DFT results

We ran r2SCAN on Mg2 Sn2 Sr1 (P2_1/m) and found that its ⟨V_Bader⟩(Sr) is 22.6 Å3, its ⟨V_Bader⟩(Mg) is 8.2 Å3 and its ⟨V_Bader⟩(Sn) is 50.5 Å3.
We ran r2SCAN on In3 Mg4 Sn2 (P-1) and found that its ⟨V_Bader⟩(Mg) is 8.3 Å3, its ⟨V_Bader⟩(In) is 33.2 Å3 and its ⟨V_Bader⟩(Sn) is 39.5 Å3.